{"compound": "CuIn2SnBi", "space_group": "P3m1", "method": "optB88-vdW", "unit cell volume (Z = 1) [Å³]": 138.0}
{"compound": "trigonal Pb₂S", "space_group": "P3̄m1, trigonal", "method": "r²SCAN+rVV10", "cell volume [Å³]": 81.06, "number of atoms in the cell": 3}
{"compound": "tetragonal Rh₂CuAl₃", "space_group": "P4/mmm, tetragonal", "method": "r²SCAN", "cell volume V [Å³]": 78.70, "number of atoms in the cell": 6, "volume per atom [Å³]": 13.12}
{"compound": "Ba12Ag6Sn", "space_group": "Im-3", "method": "r²SCAN", "cell volume [Å³]": 1599, "number of formula units Z": 2, "volume per atom [Å³]": 42.09}
{"compound": "orthorhombic CuAl₇", "space_group": "Cmmm, orthorhombic", "method": "LDA", "volume of the unit cell [Å³]": 241.5, "number of atoms in the cell": 16}
{"compound": "rhombohedral PdCoOTe", "space_group": "R3m, rhombohedral", "method": "PBEsol", "cell volume (hexagonal axes, 12 atoms) [Å³]": 187.5}
{"compound": "tetragonal InGaAl₈N₁₀", "space_group": "P4/m, tetragonal", "method": "r²SCAN", "cell volume (20 atoms) [Å³]": 176.9, "volume per atom [Å³]": 8.845}
{"compound": "hexagonal BaNiFe₁₀TcO₁₉", "space_group": "P6₃mc, hexagonal", "method": "r²SCAN", "unit cell volume (Z = 2) [Å³]": 690.6}
{"compound": "KO4I", "space_group": "I41/a", "method": "PBE", "cell volume V [Å³]": 446.1, "number of formula units Z": 4, "volume per atom [Å³]": 18.59}
{"compound": "orthorhombic VRh", "space_group": "Cmmm, orthorhombic", "method": "LDA", "unit cell volume [Å³]": 103.5, "number of atoms in the cell": 8}
{"compound": "alpha-MgH2", "space_group": "P42/mnm", "method": "LDA", "cell volume V [Å³]": 58.38, "number of atoms in the cell": 6, "volume per atom [Å³]": 9.731}
{"compound": "orthorhombic Sr₃Pt₃Sn", "space_group": "Cmcm, orthorhombic", "method": "r²SCAN", "cell volume V [Å³]": 726.6, "number of formula units Z": 4}
{"compound": "orthorhombic HfFeAs", "space_group": "Pnma, orthorhombic", "method": "r²SCAN", "volume of the conventional unit cell (12 atoms) [Å³]": 186.1}
{"compound": "orthorhombic TmAu", "space_group": "Cmcm, orthorhombic", "method": "r²SCAN", "unit cell volume (8 atoms) [Å³]": 180.2}
{"compound": "Cr3Si-type Ti₃Hg", "method": "RPBE", "volume of the unit cell [Å³]": 145.1, "number of atoms in the cell": 8}
{"compound": "orthorhombic Li₂S₃", "space_group": "Cmc2₁, orthorhombic", "method": "PET-MAD-S 1.6 (machine-learned potential)", "cell volume [Å³]": 378.9, "number of formula units Z": 4}